{"formula": "rock salt CeS", "xc": "BLYP", "volume of the unit cell [Å³]": 201.0, "number of formula units Z": 4}
{"formula": "MgCdSiS4", "sg": "I-4", "xc": "r2SCAN", "volume of the unit cell (Z = 2) [Å³]": 319.1}
{"formula": "LiMn2Sn2S8 (lithium manganese tin sulfide)", "sg": "C2, monoclinic", "xc": "r2SCAN", "volume of the unit cell (Z = 4) [Å³]": 1073}
{"formula": "Zn2Cd3SSe4", "sg": "Imm2, orthorhombic", "xc": "r2SCAN", "volume of the unit cell [Å³]": 511.4, "number of formula units Z": 2}
{"formula": "Cr-Al-Ga compound Cr3Al2Ga2", "sg": "Cmmm, orthorhombic", "xc": "PBEsol", "volume of the unit cell [Å³]": 190.1, "number of formula units Z": 2}
{"formula": "SnZrSe4 (tin zirconium selenide)", "sg": "I-4, tetragonal", "xc": "PBEsol", "volume of the unit cell [Å³]": 364.8, "number of atoms in the cell": 12}
{"formula": "NdIrSi (neodymium iridium silicide)", "sg": "P213, cubic", "xc": "PBE", "volume of the unit cell (12 atoms) [Å³]": 256.9, "volume per atom [Å³]": 21.41}
{"formula": "Cs3FeO3 (cesium iron oxide)", "sg": "P-62m, hexagonal", "xc": "r2SCAN", "volume of the unit cell [Å³]": 173.8, "number of atoms in the cell": 7}
{"formula": "V-Pt compound V5Pt", "sg": "C2/m, monoclinic", "xc": "PBEsol", "volume of the unit cell (Z = 2) [Å³]": 158.2, "volume per atom [Å³]": 13.18}
{"formula": "CoNiAl2", "sg": "Fm-3m", "xc": "r2SCAN", "volume of the unit cell [Å³]": 187.2, "number of formula units Z": 4, "volume per atom [Å³]": 11.70}
{"formula": "Li2CaGeO4", "sg": "I-42m, tetragonal", "xc": "r2SCAN+rVV10", "volume of the unit cell (Z = 2) [Å³]": 172.5}
{"formula": "Mn-Co-Al compound MnCo4Al5", "sg": "P4/mmm, tetragonal", "xc": "r2SCAN", "remark": "doubtful", "volume of the unit cell [Å³]": 117.3, "number of atoms in the cell": 10}
{"formula": "ferroelectric LiTaO3", "sg": "R3c", "xc": "SevenNet-0 (machine-learned potential)", "volume of the unit cell (hexagonal axes) [Å³]": 326.5, "number of formula units Z": 6}
{"formula": "BaZrPb2O6 (barium zirconium lead oxide)", "sg": "P4mm, tetragonal", "xc": "PBEsol", "volume of the unit cell [Å³]": 150.9, "number of atoms in the cell": 10}
{"formula": "RbIBr2", "sg": "R-3m, rhombohedral", "xc": "MS1", "volume of the unit cell (hexagonal axes) [Å³]": 677.5, "number of atoms in the cell": 12}
{"formula": "Zn3Sb6Se2S", "sg": "Cm, monoclinic", "xc": "PET-MAD-S 1.6+D3(BJ) (machine-learned potential)", "volume of the unit cell [Å³]": 667.1, "number of formula units Z": 2}